DFT results

At the r2SCAN level, Ti4Ga2S (C2/m) shows a cell volume of 224.4 Å³ and a number of formula units Z of 2.

At the HSE06 level, Ac₂MgSe₄ (No. 62) shows a volume of the unit cell (28 atoms) of 970.5 Å³.

At the HSE06 level, CsNaMgO₂ (No. 15) shows a unit-cell volume (20 atoms) of 337.3 Å³.

According to PBEsol, wurtzite GaSb (No. 186) has a unit cell volume (Z = 2) of 114.1 Å³ and a volume per atom of 28.52 Å³.

At the MS-B86bl level, Ta₃Sn (No. 63) shows a volume of the unit cell of 296.5 Å³, a number of formula units Z of 4 and a volume per atom of 18.53 Å³.

At the rigid-ion Morse (force field) level, Ba2ZrSnO6 (P4/mmm) shows a volume of the conventional unit cell of 144.3 Å³ and a number of atoms in the cell of 10.

According to PET-MAD-S 1.6 (machine-learned potential), ordered Ba₀.₇₅Ca₀.₂₅TaIr (No. 107) has a unit cell volume (24 atoms) of 657.4 Å³.

According to MACE-MPA-0 (machine-learned potential), ordered Mg₀.₂₅Zn₀.₇₅Te (No. 6) has a cell volume V of 249.0 Å³ and a number of atoms in the cell of 8.

At the PET-MAD-S 1.6 (machine-learned potential) level, Ti5CN4 (R-3m) shows a unit-cell volume (hexagonal axes) of 290.7 Å³ and a number of formula units Z of 3.

At the r2SCAN level, PdIBr (No. 148) shows a unit cell volume (hexagonal axes, 54 atoms) of 1896 Å³.

According to r²SCAN+rVV10, Rb₂SnO₃ (No. 63) has a unit cell volume of 450.5 Å³, a number of atoms in the cell of 24 and a volume per atom of 18.77 Å³.

According to r2SCAN, V₁₄Fe₃B₂ (No. 65) has a unit cell volume (Z = 2) of 462.8 Å³ and a volume per atom of 12.18 Å³.

At the r²SCAN+U level, VP₂O₇ (No. 4) shows a unit-cell volume (20 atoms) of 251.6 Å³.

According to HSE06, Hf₂PdC (No. 63) has a volume of the unit cell of 248.0 Å³, a number of formula units Z of 4 and a volume per atom of 15.50 Å³.

According to WC, InAu3 (Fm-3m) has a unit cell volume of 292.6 Å³, a number of atoms in the cell of 16 and a volume per atom of 18.29 Å³.

According to r2SCAN, BaCl₄ (No. 2) has a volume of the conventional unit cell of 293.0 Å³, a number of formula units Z of 2 and a volume per atom of 29.30 Å³.